Computed values

When Ni3RuB2 (C2/m, No. 12) is calculated with r2SCAN, the real dielectric function ε_1(633 nm) is -6.3 and the dielectric loss factor ε″ at 633 nm wavelength is 17.
We ran r2SCAN+rVV10 on SmSbTe (P4/nmm, No. 129) and found that its real dielectric function ε_1(633 nm) is 3.7 and its dielectric loss factor ε″ at 633 nm wavelength is 6.2.
We ran r2SCAN+rVV10 on Te3Se (Im-3m, No. 229) and found that its real dielectric function ε_1(633 nm) is -33 and its dielectric loss factor ε″ at 633 nm wavelength is 3.5.
When La2B3Cl (P-6m2, No. 187) is calculated with r2SCAN, the real dielectric function ε_1(633 nm) is 4.2 and the dielectric loss factor ε″ at 633 nm wavelength is 14.
We ran r2SCAN on Pd6AuSb (P-6m2, No. 187) and found that its real dielectric function ε_1(633 nm) is -6.3 and its dielectric loss factor ε″ at 633 nm wavelength is 20.
When IrInGa (Pnma) is calculated with r2SCAN, the real dielectric function ε_1(633 nm) is 0.39 and the dielectric loss factor ε″ at 633 nm wavelength is 17.
When Sr2Cu15Zn2 (R-3m) is calculated with r2SCAN, the real dielectric function ε_1(633 nm) is -12 and the dielectric loss factor ε″ at 633 nm wavelength is 9.0.
We ran r2SCAN on Sc5Ru4Ga (P4/mmm, No. 123) and found that its real dielectric function ε_1(633 nm) is 6.1 and its dielectric loss factor ε″ at 633 nm wavelength is 12.
We ran r2SCAN on PrCu2In (Fm-3m, No. 225) and found that its real dielectric function ε_1(633 nm) is 5.6 and its dielectric loss factor ε″ at 633 nm wavelength is 22.
We ran r2SCAN on BaYSi4 (Pbam, No. 55) and found that its real dielectric function ε_1(633 nm) is -4.3 and its dielectric loss factor ε″ at 633 nm wavelength is 14.
We ran r2SCAN on Ti2TaFe3 (P4/mmm) and found that its real dielectric function ε_1(633 nm) is 7.4 and its dielectric loss factor ε″ at 633 nm wavelength is 29.
When Rh3Sn2 (P-3m1) is calculated with r2SCAN, the real dielectric function ε_1(633 nm) is 0.36 and the dielectric loss factor ε″ at 633 nm wavelength is 18.